Calculated properties

* Ti-Fe-Pd compound Ti2FePd (P4/mmm, #123): r2SCAN interband ε2 at 3 eV 17, interband ε2 at 5 eV 12